crystal, space group, theory, remark, total magnetic moment per formula unit [μB]
tetragonal MnCuKF6, No. 113, PBE, -, 0.00
orthorhombic NiBaC2, No. 38, r2SCAN+rVV10, -, 0.00
tetragonal BiPbRh2Cs, No. 129, r2SCAN, -, 0.00
GaMo3Te3, P63/m, r2SCAN+rVV10, -, 0.00
monoclinic Ga11Si36C36SbN12, No. 8, r2SCAN, -, 0.00
tetragonal MnScGe, No. 139, r2SCAN, another spin order may be lower, 3.79
hexagonal NiAgCo4, No. 187, HSE06, another spin order may be lower, 9.34
orthorhombic Pt3Zn5V, No. 44, HISS, doubtful: the cell isn't fully relaxed; another spin order may be lower, 2.80